Simulation summary

formula & space group & case & method & result & measured \\
\hline
SnSe & R3m & - & r²SCAN+rVV10 & density 6.07 g/cm³; energy above competing phases 39 meV/atom; cohesive energy 3.52 eV/atom & SnSe (Pnma): cohesive energy 619 kJ/mol (heats of formation); SnSe (orthorhombic, Pnma): density 6.18 g/cm³ \\
Mn3O2(SO4)2 & P21/c & - & r2SCAN meta-GGA & density 3.58 g/cm³; energy above competing phases 62 meV/atom; cohesive energy 4.65 eV/atom & - \\
Nb2Cd & Fmmm & - & DFT (PBE) & density 8.69 g/cm³; energy above competing phases 85 meV/atom; cohesive energy 4.82 eV/atom; states at Fermi level 0.82 per eV per atom & - \\
SrAlHO2 & Pmma & - & r2SCAN meta-GGA & density 4.54 g/cm³; cohesive energy 5.18 eV/atom & - \\
TiCu & Pmma & - & DFT (PBE) & density 6.38 g/cm³; cohesive energy 4.49 eV/atom; states at Fermi level 0.72 per eV per atom & TiCu (amorphous): density 6.25 g/cm³ \\
RbSiBO4 & P63 & - & DFT (PBE) & density 3.53 g/cm³; energy above competing phases 59 meV/atom; cohesive energy 5.89 eV/atom & - \\
FeCrO3 & R3c & - & PBE+U & density 5.06 g/cm³ & FeCrO3 (R-3c): density 5 g/cm³ \\
PbCO3 & R-3c & - & r2SCAN meta-GGA & density 5.97 g/cm³; energy above competing phases 34 meV/atom; cohesive energy 5.25 eV/atom & PbCO3 (Pnma): cohesive energy 2358.3 kJ/mol (298 K); PbCO3 (cerussite, Pnma): density 6.6 g/cm³ (average for mineral) \\
CaEr2Hg6 & P6/mmm & - & DFT (PBEsol) & density 12.72 g/cm³; states at Fermi level 0.54 per eV per atom & - \\
K3BiAs2 & C2 & - & r2SCAN meta-GGA & density 3.71 g/cm³; energy above competing phases 37 meV/atom; cohesive energy 2.28 eV/atom & - \\
příbramite (CuSbSe2) & Pnma & - & r²SCAN+rVV10 & density 6.07 g/cm³; energy above competing phases -9 meV/atom; cohesive energy 3.33 eV/atom & - \\
Li5MnN4 & P-42m & - & r2SCAN meta-GGA & density 2.30 g/cm³; cohesive energy 3.52 eV/atom & - \\
BiHgSn2F4 & P-1 & no spin & r2SCAN meta-GGA & density 6.82 g/cm³; cohesive energy 3.33 eV/atom & - \\
NaAg2 & Fd-3m & - & DFT (PBE) & density 6.15 g/cm³; energy above competing phases -78 meV/atom; cohesive energy 2.15 eV/atom; states at Fermi level 0.29 per eV per atom & - \\
RbCoO2 & I-42d & - & r²SCAN+U & density 4.56 g/cm³; energy above competing phases -35 meV/atom & RbCoO2 (orthorhombic, Pbca): density 4.46 g/cm³ (powder, directly measured, not X-ray density) \\
Pr2Hf2O7 & Fd-3m & - & r2SCAN meta-GGA & density 8.11 g/cm³; energy above competing phases -69 meV/atom & - \\
Mo2BTeSe4 & P3m1 & - & r²SCAN+D4 & density 6.47 g/cm³; energy above competing phases 62 meV/atom & - \\
PdSCl & C2/m & - & r²SCAN+rVV10 & density 4.55 g/cm³; energy above competing phases 18 meV/atom; cohesive energy 3.48 eV/atom & - \\
LiSnN & P63mc & - & vdW-DF-cx & density 5.03 g/cm³; energy above competing phases 44 meV/atom & - \\
Ba2CeZrO6 & C2/m & - & r²SCAN+U & density 6.25 g/cm³; energy above competing phases 13 meV/atom & - \\
Li2BeH4 & Fd-3m & - & r2SCAN meta-GGA & density 0.87 g/cm³; energy above competing phases 81 meV/atom; cohesive energy 2.60 eV/atom & - \\
Cr2O5 & Pmmn & - & r²SCAN+U & density 3.30 g/cm³; energy above competing phases 78 meV/atom & - \\
CsAu(IO3)4 & C2 & - & r2SCAN meta-GGA & density 5.40 g/cm³; energy above competing phases 5 meV/atom; cohesive energy 2.86 eV/atom & - \\
KBa2NH2 & R-3m & - & r²SCAN+rVV10 & density 4.09 g/cm³; energy above competing phases 18 meV/atom; cohesive energy 3.06 eV/atom & - \\